Calculated properties

* TiSn2S5Se in P3m1: MACE-MPA-0+D3(BJ) (machine-learned potential) min. optical phonon freq. at Γ (imag. as negative) 24.08 cm⁻¹
* RbGdW$_2$O$_8$ in C2/c: r2SCAN+U (remark: without LO-TO splitting) highest-frequency Γ mode without LO–TO splitting 937 cm⁻¹